{"formula": "Pb2ZrTiO6", "sg": "R3m", "case": "substitutional H impurity at the O site (H_O), Wyckoff position 9b at (0.17, 0.83, 0.29)", "xc": "r²SCAN with HSE06 band edges", "ε(0/+) − E_v [eV]": 3.23, "E_c − ε(0/+) [eV]": 0.65}
{"formula": "Ca3MgAu4", "sg": "P4/mmm", "xc": "r2SCAN", "remark": "metallic, and in good metals electrons carry most of the heat", "Pugh's ratio B/G": 2.69, "speed of sound (longitudinal) [km/s]": 3.24, "S-wave velocity V_S [km/s]": 1.62, "average sound speed v_avg [km/s]": 1.81, "Θ_D [K]": 193, "theoretical minimum κ_L [W m-1 K-1]": 0.46}
{"formula": "Li4Ba3As4", "sg": "Immm", "xc": "r2SCAN", "bulk elastic modulus [GPa]": 39}
{"formula": "wollastonite-type CaGeO3", "case": "substitutional Sb impurity at the Ge site (Sb_Ge), 2i Wyckoff site with reduced coordinates (0.23, 0.11, 0.32)", "xc": "r²SCAN with HSE06 band edges", "ε(0/+) − E_v [eV]": 3.05, "E_c − ε(0/+) [eV]": 2.38, "ε(-/0) − E_v [eV]": 3.37, "E_c − ε(-/0) [eV]": 2.05}
{"formula": "FeCo2Pt2Pd3", "sg": "P4/nmm", "case": "2/2 SL", "xc": "PBEsol+SOC", "theoretical band gap [eV]": 0.00}
{"formula": "Cu2ZnTiS2Se2", "sg": "C2", "xc": "r2SCAN", "average volume per atom [A^3/atom]": 20.3}
{"formula": "CrNb8Mo7O32", "sg": "Fmmm", "xc": "r²SCAN+U", "ρ_calc [g cm⁻³]": 5.79, "formation energy with respect to competing phases [meV atom⁻¹]": 19}
{"formula": "CsRb2Bi", "sg": "Fm-3m", "xc": "r²SCAN+rVV10", "formation energy [eV atom⁻¹]": -0.53}
{"formula": "Sr2CoPd3Ga4", "sg": "P-4m2", "xc": "PET-OMat-S (machine-learned potential)", "remark": "doubtful: it relaxed to a cell whose proportions differ from the given one's by over 8%", "single-crystal elastic constant C44 [GPa]": 31.66, "Poisson's ratio from the Hill-averaged bulk and shear moduli": 0.356, "longitudinal sound velocity v_l (polycrystalline) [km/s]": 3.895, "polycrystalline transverse sound velocity [km/s]": 1.843, "elastic-constant Debye temperature T_D [K]": 227.7}
{"formula": "SrZnAsF", "sg": "P4/nmm", "case": "substitutional C impurity at the As site (C_As)", "xc": "HSE06", "remark": "further charges may be stable", "ε(-/0) − E_v [eV]": 0.40, "E_c − ε(-/0) [eV]": 1.10}
{"formula": "Dy5Mo2O12", "sg": "C2", "xc": "r²SCAN+U", "largest sphere-integrated spin magnetic moment (4f moments omitted) [Bohr magnetons]": 0.72}
{"formula": "Ag2Ga7", "sg": "P-31m", "xc": "r2SCAN", "real relative permittivity (n² − k²) at 633 nm": -37, "optical dielectric constant (imaginary part, 633 nm)": 29}